DFT results

With AM05, we obtain for D019 WIr3 (space group P63/mmc) (remark: doubtful) a density of states within about 0.2 eV of the Fermi level of 0.504 states/eV per atom.

Calculations on tetragonal FeRh3Al2 (space group P4/mmm) with r2SCAN yield a net moment of 0.73 μB per atom.

With r2SCAN with HSE06 band edges, we obtain for an oxygen monovacancy in trigonal BaGe4O9 (space group P321) (6g site at (0.25, 0.51, 0.33), under growth conditions most favorable to the defect) (remark: further charges may be stable; The perfect crystal gains by a distortion that a defect or a carrier set off in another calculation, so it is probably unstable at 0 K, and these numbers are for the undistorted form) a formation energy with Fermi level in mid gap of 0.53 eV.

Calculations on Ta6MnAl6 (space group R-3m) with r2SCAN yield a mean Bader charge (Ta) of 0.18 e, a mean Bader charge (Mn) of -2.39 e and a mean Bader charge (Al) of 0.22 e.

Calculations on zinc-blende BAs with HSE06 yield a calculated least direct gap of 4.13 eV. In the lab, BAs (F-43m) shows a smallest direct gap of 4.12 eV (298 K, ellipsometry).

With r2SCAN, we obtain for rhombohedral V2Cu2C (space group R-3m) a volume of 11.5 Å³ per atom.

Calculations on tetragonal Fe6ZnGe (space group P4/mmm) with HSE06 (remark: doubtful: it relaxed to a cell whose proportions differ from the given one's by over 8%) yield a lowest optical phonon at the zone centre (negative if imaginary) of 118.5 cm⁻¹.

With r2SCAN+rVV10 shifted to the HSE06 gap, we obtain for monoclinic C9H8BrIOSe (space group P21) a refractive index at 589 nm (along b) of 1.71, a refractive index at 589 nm (at 37° from c) of 1.92 and a refractive index at 589 nm (at 18° from a) of 2.20.

Calculations on orthorhombic Mg4Al (space group Immm) with PBEsol yield a density of states within about 0.2 eV of the Fermi level of 0.403 states/eV per atom, a shear modulus (Hill average) of 24.53 GPa, a Young's modulus (Hill average) of 61.95 GPa, a Poisson's ratio (Hill average) of 0.263, a longitudinal speed of sound in a polycrystal of 6.243 km/s and a transverse speed of sound in a polycrystal of 3.543 km/s.

Calculations on monolayer ZrNCl on Co(10-10) with r2SCAN+rVV10 yield a unrelaxed work of separation of 0.439 J/m², a spacing of 2.69 Å, a work function of the contact of 4.84 eV and a change of vacuum level on adding the sheet of -0.142 eV.

Calculations on tetragonal Ho4Co3Ga16 (space group P4/mmm) with r2SCAN yield a volume of 16.9 Å³ per atom.

Calculations on substitutional strontium on the barium site (site 2 of 2) in monoclinic Ba4NiSbO8 (space group P2/m) (1 out of 8) with HSE06 yield a calculated gap between filled and empty levels of 1.613 eV, a net spin moment of the cell of 2 μB and a largest spin moment on one atom of 1.119 μB.